Compound	Space group	Case	Functional	Remark	ω_max(Γ) [1/cm]
C₄H₁₀CdCl₄F₆N₂	C2/c, no. 15	-	r²SCAN+rVV10	without LO-TO splitting	3204
Ba1 F6 Li1 Zn1	P312, no. 149	-	DFT-r2SCAN	without LO-TO splitting	457
Ga1 Ge1 Sb1	P3̄m1, no. 164	-	DFT (LDA)	without LO-TO splitting	252
Ga4 Se3 Te3	P1, no. 1	at 6 gigapascals	DFT-r2SCAN	without LO-TO splitting	293
Ge5 S18	P2, no. 3	-	r²SCAN+rVV10	without LO-TO splitting	485
Ca1 Ni1 O3	P6₃mc, no. 186	-	r²SCAN+U	has imaginary modes; without LO-TO splitting	709
B2 Co1 Mn3	Fmm2, no. 42	-	MACE-MPA-0 (machine-learned potential)	without LO-TO splitting	468
Ni2AgCuIn2	P3m1	-3% biaxial strain in the (11-20) plane, other dimensions held	DFT-PBEsol	without LO-TO splitting	245